HSE run on C6H13ClN2 (Cmc21) finished: calculated least direct gap = 6.25 eV, calculated band gap with spin-orbit coupling = 6.25 eV
HSE run on LiCaRuF6 (P-31c) finished: calculated least direct gap = 2.81 eV
HSE run on K3MnO3Se (R3c) finished: calculated least direct gap = 2.97 eV
HSE run on ordered Na4MgIn2Sn0.5Ge0.5Te0.5Se2S5.5 (P1) finished: calculated least direct gap = 2.53 eV, calculated band gap with spin-orbit coupling = 2.48 eV
HSE run on Ba4OSe2S (Imma) finished: calculated least direct gap = 2.59 eV, calculated band gap with spin-orbit coupling = 2.52 eV
HSE run on AlGeTe3 (R-3) finished: calculated least direct gap = 1.83 eV, calculated band gap with spin-orbit coupling = 1.50 eV
HSE run on CeHo2Rb3S6 (C2/m) (remark: 4f levels left out) finished: calculated least direct gap = 2.94 eV
HSE run on SeTe2Zn3 (Cc) finished: calculated least direct gap = 2.23 eV, calculated band gap with spin-orbit coupling = 1.99 eV, calculated least direct gap with spin-orbit coupling = 1.99 eV
r²SCAN run on BiH3Y2 (C2/m) finished: calculated least direct gap = 0.43 eV, calculated band gap with spin-orbit coupling = 0.00 eV
r²SCAN+U run on FeO3Sc (P63cm) finished: calculated least direct gap = 1.99 eV
GW (G0W0@r²SCAN) run on PbTiO4 (I41md) finished: calculated least direct gap = 2.32 eV, quasiparticle weight at valence top = 0.71, quasiparticle weight at conduction bottom = 0.78, calculated band gap with spin-orbit coupling = 2.35 eV, calculated least direct gap with spin-orbit coupling = 2.35 eV
HSE run on BaH8Mg2Mn (P-3m1) finished: calculated least direct gap = 2.94 eV
HSE run on Rb2TlCd2F7 (I4/mmm) finished: calculated least direct gap = 6.07 eV, calculated band gap with spin-orbit coupling = 5.63 eV, calculated least direct gap with spin-orbit coupling = 5.83 eV
HSE run on C13H21NO2 (P-1) finished: calculated least direct gap = 5.51 eV, calculated band gap with spin-orbit coupling = 5.51 eV
HSE run on GeS2 (germanium disulphide) (C2) finished: calculated least direct gap = 3.82 eV, density = 1.40 g/cm³ [experimental value: GeS2 (phase not stated): density 3.09 g/cm³]
HSE run on CrF6Ge2 (C2/c) finished: calculated least direct gap = 4.28 eV